{"compound": "orthorhombic MoSSe", "space_group": "Pmma, orthorhombic", "system": "2D sheet, 1 layer thick", "method": "HSE06+D3", "cleavage energy [J/m²]": 0.35}
{"compound": "interface of PbTiO₃ with CaSnO₃, strained to SrTiO₃ (001)", "method": "a dielectric-dependent hybrid+SOC", "hole barrier from the first layer into the second [eV]": 1.86, "calculated first layer's gap [eV]": 2.41, "calculated second layer's gap [eV]": 5.19}
{"compound": "tetragonal GaAl₄As₅", "space_group": "I-4m2, tetragonal", "method": "PET-OMAD-S (machine-learned potential)", "bulk modulus [GPa]": 67}
{"compound": "tetragonal FeNiIr₆", "space_group": "P4/mmm, tetragonal", "method": "DFT-r2SCAN", "calculated band gap [eV]": 0.00}
{"compound": "orthorhombic YSc₂Au₄Si₄", "space_group": "Immm, orthorhombic", "method": "DFT-r2SCAN", "electrons per atom (filled shells, Si 3p)": 3.3, "band centre from the Fermi level (filled shells, Si 3p) [eV]": -3.95}
{"compound": "tetragonal Ti₂C", "space_group": "P4₂/mnm, tetragonal", "method": "DFT-r2SCAN", "magnetic moment [μB per atom]": 0.00}
{"compound": "ilmenite-type CuVO₃", "space_group": "R-3, rhombohedral", "method": "DFT-r2SCAN", "electronic permittivity by r2SCAN": 18.10}
{"compound": "cubic Ca₄Ru₆O₁₉", "space_group": "I23, cubic", "method": "r2SCAN and HSE06", "highest polar longitudinal frequency [cm-1]": 708}
{"compound": "triclinic HgGaCl₄", "space_group": "P-1, triclinic", "method": "r2SCAN+rVV10", "electron density of states mass [m_e]": 2.2, "effective density of conduction states at 300 K [per cm³]": 8.1e+19, "distance to the next conduction band [eV]": 1.42, "hole mass [m_e]": 2.3, "hole density of states mass [m_e]": 4.1, "effective density of valence states at 300 K [per cm³]": 2.1e+20}
{"compound": "triclinic Sn₂Se₃S", "space_group": "P-1, triclinic", "system": "conduction electrons", "method": "HSE06+SOC", "highest power factor over relaxation time (300 K) [×10¹⁰ W/(m K² s)]": 8.4, "highest power factor over relaxation time (600 K) [×10¹⁰ W/(m K² s)]": 23, "highest power factor over relaxation time (900 K) [×10¹⁰ W/(m K² s)]": 38}
{"compound": "CsPbPdF6", "space_group": "Imma", "method": "r2SCAN shifted to the HSE06 gap", "onset of direct absorption at 1 per μm [eV]": 3.16, "calculated onset above band gap [eV]": 0.23, "onset of direct absorption at 10 per μm [eV]": 3.19, "direct absorption at 589 nm [per μm]": 0.00, "efficiency of an ideal solar cell 0.5 μm thick by direct absorption [%]": 2.9}
{"compound": "cubic K₄NaPu₃O₁₂", "space_group": "Im-3m, cubic", "method": "DFT-r2SCAN", "nearest neighbours (Pu–O) [Å]": 1.86, "nearest neighbours (Na–O) [Å]": 2.41, "nearest neighbours (K–O) [Å]": 3.01}